{"formula": "tetragonal Ta3WNS", "sg": "P4mm", "xc": "r2SCAN+rVV10", "formation energy from the elements [eV per atom]": -0.68}
{"formula": "hexagonal Sc2(SeO3)3", "sg": "P6_3/m", "case": "hole trapped by its own lattice distortion", "xc": "r2SCAN", "trapping energy [eV]": 0.82, "E_t − E_v [eV]": 2.14, "energy cost of the lattice distortion [eV]": 1.32, "barrier height for site-to-site hopping [eV]": 0.36}
{"formula": "tetragonal NiGe", "sg": "I4/mmm", "xc": "RPA@r2SCAN", "energy difference ΔE with respect to the P213 phase [meV/atom]": -29.02}
{"formula": "orthorhombic Al2HfO5", "sg": "Cmcm", "case": "p-type conduction", "xc": "r2SCAN + spin-orbit coupling", "peak thermoelectric power factor per relaxation time at 300 K [×10¹⁰ W/(m K² s)]": 15, "peak thermoelectric power factor per relaxation time at 600 K [×10¹⁰ W/(m K² s)]": 28, "peak thermoelectric power factor per relaxation time at 900 K [×10¹⁰ W/(m K² s)]": 34}
{"formula": "hafnium dodecaboride (110) (Fm-3m) contact on titanium nickel tin (110) (F-43m)", "xc": "r2SCAN+rVV10 with HSE06 band edges", "remark": "this method failed a lab check: a barrier's change between two metals on one substrate", "n-type SBH [eV]": 0.0812, "p-type SBH [eV]": 0.514}
{"formula": "tetragonal Mn3FeAl4", "sg": "P4/mmm", "xc": "PBEsol+DMFT", "largest lasting magnetic moment of any d shell in the paramagnetic regime [μ_B]": 2.096, "largest instantaneous d-shell magnetic moment [μ_B]": 2.648}
{"formula": "BaIrGeO6", "sg": "P312", "xc": "HSEsol", "remark": "not the ground state", "lowest optical phonon frequency at Γ (imaginary shown as negative) [cm-1]": 90.07}
{"formula": "monoclinic Rb2SrCeS4", "sg": "P2/m", "xc": "r2SCAN+rVV10", "CBM effective mass [m_e]": 30.00}
{"formula": "tetragonal SO2F2", "sg": "P4_12_12", "xc": "r2SCAN+rVV10", "hull distance [meV/atom]": 0.0, "E_coh per atom [eV per atom]": 3.78, "density [g/cm³]": 2.39}
{"formula": "monoclinic La4SiSbS2", "sg": "P2/m", "xc": "r2SCAN+rVV10", "formation energy from the elements [eV per atom]": -1.78}
{"formula": "half-Heusler MgPdSb", "sg": "F-43m", "xc": "r2SCAN", "mean on-site interatomic force constant (IFC) for Mg [N/m]": 67, "mean on-site interatomic force constant (IFC) for Pd [N/m]": 99, "mean on-site interatomic force constant (IFC) for Sb [N/m]": 116}
{"formula": "orthorhombic BaPd2Bi", "sg": "Pmmn", "xc": "r2SCAN+rVV10", "elastic stiffness constant C11 [GPa]": 108, "elastic stiffness constant C12 [GPa]": 23.3, "elastic stiffness constant C13 [GPa]": 39.0, "elastic stiffness constant C22 [GPa]": 70.5, "elastic stiffness constant C23 [GPa]": 35.8, "elastic stiffness constant C33 [GPa]": 72.1}
{"formula": "YRu2RhB", "sg": "P4/mmm", "xc": "r2SCAN", "rhodium electric field gradient (V_zz) [×10²¹ V/m²]": -5.61, "rhodium electric field gradient (EFG) asymmetry parameter": 0.00, "boron electric field gradient (V_zz) [×10²¹ V/m²]": 0.17, "boron electric field gradient (EFG) asymmetry parameter": 0.00, "absolute value of eQV_zz/h at the boron nucleus [MHz]": 0.168, "highest nuclear quadrupole resonance frequency of boron [MHz]": 0.084}
{"formula": "orthorhombic Ba2PbF6", "sg": "Immm", "xc": "HSE06+BSE", "electron–hole binding energy of the lowest direct excitonic state [eV]": 1.470, "excitation energy of the lowest-lying bright excitonic state [eV]": 5.208, "n_BSE(589 nm)": 1.724}
{"formula": "tetragonal Hf2PtGa2", "sg": "P4/mbm", "xc": "r2SCAN", "occupation n_4p per Ga atom": 2.5, "occupied Ga 4p band centre relative to E_F [eV]": -3.38}
{"formula": "rhombohedral KNa2Ag3P2", "sg": "R-3m", "case": "neutral sodium vacancy defect, 32-atom simulation cell", "xc": "HLE16", "theoretical largest energy gap near the Fermi level [eV]": 1.991, "theoretical HOMO-LUMO energy gap ΔE_HL [eV]": 0.000}
{"formula": "TmAu(111) (Pm-3m) contact on indium germanate (010) (C2/m)", "xc": "r2SCAN+rVV10 with HSE06 band edges", "remark": "this method failed a lab check: a barrier's change between two metals on one substrate; 4f levels left out", "n-type SBH [eV]": -0.06, "p-type SBH [eV]": 3.94}
{"formula": "monoclinic In2Rh3O8", "sg": "C2/m", "xc": "r2SCAN", "total magnetic moment per atom [Bohr magnetons per atom]": 0.08}
{"formula": "Hf2MnRu", "sg": "P4/mmm", "xc": "r2SCAN", "average Bader volume of Hf [Å3]": 14.3, "average Bader volume of Mn [Å3]": 16.7, "average Bader volume of Ru [Å3]": 22.2}
{"formula": "monoclinic ordered Ga0.25Al0.75N", "sg": "Cm", "case": "aluminum interstitial, in the growth environment that most promotes this defect", "xc": "r2SCAN with HSE06 band edges", "remark": "further charges may be stable", "defect formation energy at the valence band maximum (q = +3) [eV]": -0.23, "defect formation energy at the valence band maximum (q = +2) [eV]": 3.32, "defect formation energy at the valence band maximum (q = -2) [eV]": 20.97}
{"formula": "tetragonal LaAuO", "sg": "P4/nmm", "xc": "HSE06 + spin-orbit coupling", "relaxation-time-normalized electrical conductivity of the undoped crystal at 300 K [×10¹⁸ per Ω m s]": 0.0087, "relaxation-time-normalized electrical conductivity of the undoped crystal at 600 K [×10¹⁸ per Ω m s]": 0.54, "relaxation-time-normalized electrical conductivity of the undoped crystal at 900 K [×10¹⁸ per Ω m s]": 2.7}
{"formula": "orthorhombic Ni5Si", "sg": "Amm2", "xc": "r2SCAN", "Fermi-level density of states [per eV per atom]": 1.01}
{"formula": "orthorhombic BaPdSn4", "sg": "Cmcm", "xc": "r2SCAN", "formation energy from the elements [eV per atom]": -0.48}
{"formula": "orthorhombic Rb2TeSe2", "sg": "Cmc2_1", "xc": "r2SCAN+rVV10", "pressure coefficient of the highest-frequency mode [cm-1/GPa]": -0.1, "Grüneisen parameter of the highest-frequency mode": -0.01, "minimum Grüneisen coefficient of vibrational modes with wavenumbers of at least 50 cm-1": -0.81, "elastic bulk modulus [GPa]": 18}
{"formula": "orthorhombic SrCuScS3", "sg": "Cmcm", "case": "copper vacancy defect", "xc": "DD-RSH-CAM", "remark": "further charges may be stable", "charge-state transition level (+1/−1) referenced to the VBM [eV]": 0.30, "charge-state transition level (+1/−1) under the CBM [eV]": 2.09}
{"formula": "CaFe2O4-type BaGd2O4", "case": "for T = 300 K", "xc": "r2SCAN", "percentage ratio of third-order to harmonic forces under classical thermal sampling": 15, "4ph percentage of the scattering rate of heat-carrying modes": 6, "tunnelling contribution as a percentage of thermal conductivity": 9}
{"formula": "InGaAl4P2Sb4", "sg": "Cm", "xc": "PET-OMat-S (machine-learned potential)", "lowest optical phonon frequency at Γ (imaginary shown as negative) [cm-1]": 49.90}
{"formula": "LiYMgWN4", "sg": "Pc", "xc": "r2SCAN", "B_0 [GPa]": 73}
{"formula": "orthorhombic MgGaBr3", "sg": "Pnma", "xc": "r2SCAN+rVV10 shifted to the HSE06 gap", "refractive index n_a at 589 nm": 2.16, "n (E ∥ b, λ = 589 nm)": 2.14, "c-axis refractive index at 589 nm": 2.12}
{"formula": "orthorhombic Sc3HfN4", "sg": "Cmmm", "case": "sulfur interstitial defect", "xc": "r2SCAN", "interstitial sulfur binding energy [eV]": -6.36, "volume change on inserting one S atom [Å3]": 20.9, "M_tot(host cell + one S atom) − M_tot(host cell) [μ_B]": 0.00}
{"formula": "trigonal Ac2SiI2", "sg": "P-3m1", "xc": "SCAN0", "theoretical direct band gap [eV]": 1.617}
{"formula": "trigonal Ca2PdAl6", "sg": "P-3m1", "xc": "r2SCAN", "V/N [Å^3/atom]": 19.6}